orthorhombic Ca1 Mn2 N1 P1 in Cmcm, no. 63
functional: MACE-MPA-0 (machine-learned potential)
volume: 12.9 Å³ per atom

ZrSnO4 in P21/c
functional: r²SCAN
lowest optical phonon at the zone centre (negative if imaginary): 97.47 cm⁻¹